Formula & Space group & Case & Method & Remark & Result & measured \\
\hline
InAlSb2 & P3m1 & - & PBEsol & - & lowest zone-center optical phonon frequency (negative if imaginary) 36.81 cm^-1; isotropically averaged linear thermal expansion coefficient (TEC) at 300 K 3.931 ppm/K; CTE perpendicular to c at 300 K 3.567 ppm/K; c-axis coefficient of thermal expansion (CTE) at 300 K 4.659 ppm/K; Grüneisen coefficient at a temperature of 300 K 0.458; heat capacity C$_{p}$ at 300 K 94.32 J/(mol K) & - \\
Ge4 La3 Pt2 Zn2 & Immm, #71 & - & r2SCAN & - & E above hull 0.0 meV/atom; cohesive energy of the solid 4.73 eV per atom; total DOS at the Fermi energy 0.38 per eV per atom; Sommerfeld parameter γ from the bare DOS at E$_{F}$ 9.8 mJ/(mol K²); calculated density 8.65 g/cm3; formation energy per atom including spin-orbit coupling -0.946 eV per atom & - \\
Co1 Ir2 & I4/mmm, #139 & - & r2SCAN & - & E above hull 49 meV/atom; cohesive energy of the solid 6.28 eV per atom; total DOS at the Fermi energy 0.98 per eV per atom; Sommerfeld parameter γ from the bare DOS at E$_{F}$ 6.93 mJ/(mol K²); calculated density 18.59 g/cm3; formation energy per atom including spin-orbit coupling 0.040 eV per atom & - \\
BaPd2Ge2 & Cmcm & - & r2SCAN & - & E above hull 0.0 meV/atom; cohesive energy of the solid 4.32 eV per atom; total DOS at the Fermi energy 0.28 per eV per atom; Sommerfeld parameter γ from the bare DOS at E$_{F}$ 3.35 mJ/(mol K²); calculated density 7.07 g/cm3 & - \\
Au1 Ba2 In7 & P4mm, #99 & - & r2SCAN & - & E above hull 0.0 meV/atom; cohesive energy of the solid 2.99 eV per atom; total DOS at the Fermi energy 0.35 per eV per atom; Sommerfeld parameter γ from the bare DOS at E$_{F}$ 8.2 mJ/(mol K²); calculated density 7.30 g/cm3; formation energy per atom including spin-orbit coupling -0.573 eV per atom & - \\
CaGa3(BO3)4 & R32 & - & r2SCAN & - & E above hull 62 meV/atom; cohesive energy of the solid 5.88 eV per atom; total DOS at the Fermi energy 0.20 per eV per atom; Sommerfeld parameter γ from the bare DOS at E$_{F}$ 9.6 mJ/(mol K²); calculated density 4.14 g/cm3 & - \\
Am1 Ce4 O9 & Imm2, #44 & - & r2SCAN+U & - & total DOS at the Fermi energy 0.59 per eV per atom; Sommerfeld parameter γ from the bare DOS at E$_{F}$ 19.5 mJ/(mol K²); calculated density 7.63 g/cm3; N(E$_{F}$) with SOC 0.68 per eV per atom & - \\
Al1 Ga1 Ge1 Y2 & Pmmn, #59 & - & r2SCAN & - & E above hull 95 meV/atom; cohesive energy of the solid 4.41 eV per atom; total DOS at the Fermi energy 0.34 per eV per atom; Sommerfeld parameter γ from the bare DOS at E$_{F}$ 4.05 mJ/(mol K²); calculated density 4.96 g/cm3 & - \\
Al2 Ca1 O4 & P2$_{1}$/m, #11 & - & r2SCAN, harmonic, at constant volume & - & C$_{v}$ (r2SCAN, harmonic, T = 298 K) 119.7 J/(mol K) & Al2 Ca1 O4 (P21/c): heat capacity 120.8 J/(mol K) (298.15 K) \\
Co1 Ru2 Ta1 & P4/mmm, #123 & - & PBEsol+DMFT & - & Sommerfeld coefficient γ 14.172 mJ/(mol K²) & - \\
Cr3 Cu3 Te8 & R$\bar{3}$m, #166 & - & r2SCAN & - & E above hull 34 meV/atom; cohesive energy of the solid 3.16 eV per atom; total DOS at the Fermi energy 0.43 per eV per atom; Sommerfeld parameter γ from the bare DOS at E$_{F}$ 14.1 mJ/(mol K²); calculated density 6.52 g/cm3; formation energy per atom including spin-orbit coupling -0.285 eV per atom & - \\
VFeIr6 & P4/mmm & - & r2SCAN & - & E above hull 10 meV/atom; cohesive energy of the solid 6.83 eV per atom; total DOS at the Fermi energy 0.86 per eV per atom; Sommerfeld parameter γ from the bare DOS at E$_{F}$ 16.24 mJ/(mol K²); calculated density 18.93 g/cm3; formation energy per atom including spin-orbit coupling -0.327 eV per atom & - \\
Co$_{0.82}$P$_{0.18}$ glass & - & - & r2SCAN & a learned potential made the glass & vibrational entropy at 300 K 3.39 k_B per atom; zero-point vibrational energy (ZPVE) 39.9 meV/atom & - \\
LaAu3 & Pmmn & - & r2SCAN & - & E above hull 36 meV/atom; cohesive energy of the solid 4.29 eV per atom; total DOS at the Fermi energy 0.28 per eV per atom; Sommerfeld parameter γ from the bare DOS at E$_{F}$ 2.64 mJ/(mol K²); calculated density 13.45 g/cm3; formation energy per atom including spin-orbit coupling -0.724 eV per atom & - \\
Co3 Rh1 & P$\bar{6}$m2, #187 & on the lattice of FeCo3 & PBEsol+DMFT & - & Sommerfeld coefficient γ 42.20 mJ/(mol K²) & - \\
Al5 Hf1 Ir1 & P4/mmm, #123 & - & r2SCAN & - & E above hull 29 meV/atom; cohesive energy of the solid 5.12 eV per atom; total DOS at the Fermi energy 0.32 per eV per atom; Sommerfeld parameter γ from the bare DOS at E$_{F}$ 5.32 mJ/(mol K²); calculated density 7.14 g/cm3; formation energy per atom including spin-orbit coupling -0.618 eV per atom & - \\
Al2 C1 Ir1 Ni4 Ru1 & P4/mmm, #123 & +3.6% uniaxial strain along [110], other dimensions held & PBEsol+DMFT & - & Sommerfeld coefficient γ 16.803 mJ/(mol K²) & - \\
Cu$_{0.59}$Zr$_{0.41}$ glass & - & - & r2SCAN & a learned potential made the glass & D(E$_{F}$) 0.73 per eV per atom; γ$_{band}$ 2.0 ×10⁻⁴ k_B/K per atom & - \\
MnNiAu & Cmcm & - & r2SCAN & - & E above hull 68 meV/atom; cohesive energy of the solid 3.97 eV per atom; total DOS at the Fermi energy 0.38 per eV per atom; Sommerfeld parameter γ from the bare DOS at E$_{F}$ 2.67 mJ/(mol K²); calculated density 12.16 g/cm3; formation energy per atom including spin-orbit coupling -0.222 eV per atom & - \\
amorphous Se$_{0.62}$Ge$_{0.25}$In$_{0.13}$ & - & - & r2SCAN+rVV10 & a learned potential made the glass & vibrational entropy at 300 K 4.87 k_B per atom; zero-point vibrational energy (ZPVE) 26.5 meV/atom & - \\
O3 Ti1 Zr5 & P31m, #157 & - & PBEsol+DMFT & - & Sommerfeld coefficient γ 7.164 mJ/(mol K²) & - \\
HfZrO4 & P2/c & - & PBEsol & - & lowest zone-center optical phonon frequency (negative if imaginary) 113.3 cm^-1; isotropically averaged linear thermal expansion coefficient (TEC) at 300 K 0.628 ppm/K; Grüneisen coefficient at a temperature of 300 K 0.155; heat capacity C$_{p}$ at 300 K 114.66 J/(mol K); entropy at 298.15 K 118.68 J/(mol K) & - \\
Mo3S3I & R-3 & - & r2SCAN & - & E above hull 14 meV/atom; cohesive energy of the solid 4.59 eV per atom; total DOS at the Fermi energy 0.58 per eV per atom; Sommerfeld parameter γ from the bare DOS at E$_{F}$ 9.59 mJ/(mol K²); calculated density 5.80 g/cm3; formation energy per atom including spin-orbit coupling -0.728 eV per atom & - \\
Ga4 Sr5 & C2/m, #12 & - & r2SCAN & - & E above hull 51 meV/atom; cohesive energy of the solid 2.67 eV per atom; total DOS at the Fermi energy 0.59 per eV per atom; Sommerfeld parameter γ from the bare DOS at E$_{F}$ 12.42 mJ/(mol K²); calculated density 4.05 g/cm3 & - \\
Co3 Ga6 Ni2 Rh1 & I4/mmm, #139 & +3% biaxial strain in the (110) plane & PBEsol+DMFT & - & Sommerfeld coefficient γ 30.28 mJ/(mol K²) & - \\
Th4Os2Br3 & P-3m1 & - & r2SCAN+rVV10 & - & E above hull 0.0 meV/atom; cohesive energy of the solid 6.33 eV per atom; total DOS at the Fermi energy 0.55 per eV per atom; Sommerfeld parameter γ from the bare DOS at E$_{F}$ 11.61 mJ/(mol K²); calculated density 9.61 g/cm3; formation energy per atom including spin-orbit coupling -1.074 eV per atom & - \\
amorphous S$_{0.73}$Te$_{0.2}$As$_{0.07}$ & - & - & r2SCAN+rVV10 & a learned potential made the glass & vibrational entropy at 300 K 4.39 k_B per atom; zero-point vibrational energy (ZPVE) 36.0 meV/atom & - \\
N1 Ta1 V1(11$\bar{2}$0) slab & P3m1, #156 & 6.0 Å film & PBEsol+DMFT & - & Sommerfeld coefficient γ 9.987 mJ/(mol K²) & - \\
Mn1 Nb1 Ni6 & P4/mmm, #123 & - & r2SCAN & - & E above hull 16 meV/atom; cohesive energy of the solid 4.92 eV per atom; total DOS at the Fermi energy 0.53 per eV per atom; Sommerfeld parameter γ from the bare DOS at E$_{F}$ 10.08 mJ/(mol K²); calculated density 8.92 g/cm3 & - \\
Al9 Cu4 Y11 & Cmmm, #65 & - & r2SCAN & - & E above hull 28 meV/atom; cohesive energy of the solid 4.30 eV per atom; total DOS at the Fermi energy 0.62 per eV per atom; Sommerfeld parameter γ from the bare DOS at E$_{F}$ 35.3 mJ/(mol K²); calculated density 4.63 g/cm3 & - \\
Al2 B5 & C2/m, #12 & - & r2SCAN, harmonic, at constant volume & - & C$_{v}$ (r2SCAN, harmonic, T = 298 K) 104.3 J/(mol K) & - \\
Ag1 Se4 Ti2 & P2/m, #10 & - & r2SCAN & - & E above hull 44 meV/atom; cohesive energy of the solid 4.26 eV per atom; total DOS at the Fermi energy 0.49 per eV per atom; Sommerfeld parameter γ from the bare DOS at E$_{F}$ 8.12 mJ/(mol K²); calculated density 5.62 g/cm3 & - \\